Computed values

r2SCAN run on InCa3O (P63/mmc, #194) finished: magnetic moment per formula unit = 0.8 μB